First-principles data

According to r2SCAN, LiAsTe2 in R-3m, No. 166 has a volume of 25.8 Å³/atom.
According to r2SCAN+rVV10, the (1 0 2) surface plane of ZrP2 in Pnma, No. 62 has a surface energy of 1.58 J/m2.
At the PBE level, B3 AlP (biaxially strained by -1.5% in the (001) plane) shows a volume of 20.5 Å³/atom.
At the r2SCAN level, La4PdO7 in C2/m shows a shear modulus of 57 GPa and a Young's modulus of 148 GPa.
At the PBE level, rhombohedral GeSe in R3m (remark: doubtful: the gap is so narrow that the bands may be inverted) shows a mean electron effective mass of 0.12 m_e.
According to HSE06, TaI3Br2 in P63/mmc, No. 194 has a calculated least direct gap of 2.87 eV.
According to r2SCAN, Ni2PdCl6 in P-3m1, No. 164 has a calculated band gap of 1.14 eV.
According to HSE06, K2ZnO2 in Ibam, No. 72 has a calculated least direct gap of 3.81 eV.